Simulation summary

compound	space group	functional	result
tetragonal Cu3TiS4	I-42m	r2SCAN+rVV10	unit-cell volume (16 atoms) 291.0 Å³
rhombohedral Li2MgZnN2	R3m	HSE	cell volume V (hexagonal axes) 177.5 Å³; number of atoms in the cell 18
rhombohedral Be6NiZn	R-3m	r2SCAN+rVV10	unit cell volume (hexagonal axes, 24 atoms) 211.9 Å³
tetragonal InSb2O4Br	P4/mmm	LDA	unit cell volume 122.6 Å³; number of atoms in the cell 8
monoclinic Rh3S8	P21/c	r²SCAN	unit cell volume (Z = 2) 368.1 Å³
rhombohedral YCd2SbO6	R3	MACE-MPA-0 (machine-learned potential)	cell volume V (hexagonal axes, 30 atoms) 409.1 Å³
Cd5Se3Te2	Imm2	PET-OMAD-S+D3(BJ) (machine-learned potential)	cell volume 588.1 Å³; number of formula units Z 2
monoclinic Hg2OCl	C2/c	HSE	unit cell volume 674.2 Å³; number of atoms in the cell 32; volume per atom 21.07 Å³
tetragonal HfIr2B2	I4/mmm	HSE	cell volume V (10 atoms) 122.3 Å³; volume per atom 12.23 Å³
tetragonal CdCuO2	P4/mmm	rev-vdW-DF2	cell volume 46.76 Å³; number of atoms in the cell 4
tetragonal LaPtAuGa2	P4/nmm	GGA-PBEsol	unit-cell volume 197.1 Å³; number of atoms in the cell 10; volume per atom 19.71 Å³
orthorhombic GaAl6SbAs6	Imm2	GFN1-xTB (tight binding)	unit cell volume 630.5 Å³; number of formula units Z 2; volume per atom 22.52 Å³
tetragonal Cd5TeS4	I-4m2	r2SCAN+rVV10	volume of the unit cell (20 atoms) 535.0 Å³
Heusler ScCu2In	-	r²SCAN	unit-cell volume (16 atoms) 257.4 Å³; volume per atom 16.09 Å³
LuMoN3	R3c	GGA-PBEsol	volume of the unit cell (hexagonal axes, Z = 6) 357.0 Å³; volume per atom 11.90 Å³
orthorhombic CdZnS2	Pna21	Stillinger-Weber (force field)	cell volume V 355.1 Å³; number of formula units Z 4